{"compound": "CoTi4N3", "space_group": "P63/mmc", "method": "r2SCAN meta-GGA", "remark": "the magnetic order is undecided", "total magnetization [μB per formula unit]": 0.00}
{"compound": "spinel CdAl2S4", "space_group": "Fd-3m, #227", "method": "r2SCAN+rVV10", "magnetic moment per formula unit [μB]": 0.00}
{"compound": "SrGdO4", "space_group": "Cm", "method": "TM", "remark": "doubtful: the cells may be in different spin or electronic states, so their differences needn't come from the stated change; another spin order may be lower", "net magnetic moment [μB per formula unit]": 6.0}
{"compound": "RbNaTaNCl4", "space_group": "Ama2, #40", "method": "r2SCAN+rVV10", "net moment per formula unit [μB]": 0.00}
{"compound": "PoI4", "space_group": "C2/c, #15", "method": "r2SCAN+rVV10", "total spin moment per formula unit [μB]": 0.00}
{"compound": "CsKFe4As4", "space_group": "Cmmm", "method": "WC", "remark": "another spin order may be lower", "total magnetization [μB per formula unit]": 3.07}
{"compound": "PdB12S11O54", "space_group": "P1, #1", "method": "r2SCAN+rVV10", "magnetic moment [μB per formula unit]": 2.00}
{"compound": "La4P3Br", "space_group": "R-3m, #166", "method": "r2SCAN meta-GGA", "magnetic moment [μB/formula unit]": 0.00}
{"compound": "CsCuZnS2", "space_group": "I-4m2", "method": "r2SCAN+rVV10", "magnetic moment [μB per formula unit]": 0.00}
{"compound": "Cs2Ag3Cl", "space_group": "P-3m1, #164", "method": "vdW-DF-cx", "total spin moment [μB/formula unit]": 0.00}
{"compound": "Sm2RhGe3", "space_group": "P63/mmc, #194", "method": "r2SCAN meta-GGA", "remark": "4f moments left out", "magnetic moment [μB/formula unit]": 0.00}
{"compound": "CdCuO2", "space_group": "R3m, #160", "method": "optB86b-vdW", "magnetic moment [μB per formula unit]": 0.00}
{"compound": "Co3NiSiGe", "space_group": "Pm, #6", "method": "DFT (PBEsol)", "remark": "another spin order may be lower", "total magnetic moment [μB per formula unit]": 1.18}
{"compound": "Zr6CoPd", "space_group": "I4/mmm", "method": "r2SCAN meta-GGA", "magnetic moment [μB per formula unit]": 0.76}
{"compound": "FeAg3C6N6", "space_group": "P-31m", "method": "DFT (PBEsol)", "remark": "other calculations of this phase find no net moment", "total magnetic moment per formula unit [Bohr magnetons]": 1.00}
{"compound": "CrPt", "space_group": "Pmma, #51", "method": "DFT-LDA", "total spin moment [μB/formula unit]": 0.00}
{"compound": "Gd2IrCo2Ge5", "space_group": "Ima2, #46", "method": "PBE+U", "remark": "another spin order may be lower", "total spin moment [μB/formula unit]": 13.66}
{"compound": "BaRuTeO6", "space_group": "P312, #149", "method": "r2SCAN meta-GGA", "remark": "the magnetic order is undecided", "total spin moment [μB per formula unit]": 0.00}
{"compound": "NaLaMgWO6", "space_group": "C2/m, #12", "method": "r2SCAN meta-GGA", "magnetic moment [μB per formula unit]": 0.00}
{"compound": "Fe3Ge", "space_group": "I4/mmm, #139", "method": "r2SCAN+rVV10", "magnetic moment per formula unit [μB]": 7.6}
{"compound": "Cu4ZnAl", "space_group": "Pmmn, #59", "method": "r2SCAN meta-GGA", "magnetic moment [μB/formula unit]": 0.00}
{"compound": "Ti3Cr3C4", "space_group": "P3m1, #156", "method": "HSE06 hybrid DFT", "remark": "another spin order may be lower", "total spin moment per formula unit [μB]": 6.41}
{"compound": "pyrite-type MnSe2", "method": "BEEF-vdW", "remark": "in its own antiferromagnetic order", "net magnetic moment [μB per formula unit]": 0.00}
{"compound": "Ba2B3S6Br", "space_group": "R32", "method": "HSE06 hybrid DFT", "magnetic moment [μB/formula unit]": 0.00}